First-principles data

compound; space group; method; bulk modulus K [GPa]
FePdAl2; Fm-3m; LDA; 182